Task: estimate the r2SCAN+U shifted to the HSE06 gap result for trigonal CoMnO₆W in P3̄1c.
Answer: refractive index in the long-wavelength limit 2.46, electronic dielectric constant 6.03, refractive index at a wavelength of 589 nm 2.62, birefringence Δn at long wavelengths 0.196, optical anisotropy Δn (589 nm) 0.224 and Abbe number 10

Q: What does r2SCAN+rVV10 shifted to the HSE06 gap give for CdInPS in R3m?
A: The refractive index in the long-wavelength limit is 2.66, the electronic dielectric constant is 7.07, the refractive index at a wavelength of 589 nm is 2.94, the birefringence Δn at long wavelengths is 0.055, the optical anisotropy Δn (589 nm) is 0.007 and the direct absorption onset at α = 1 μm⁻¹ is 1.65 eV.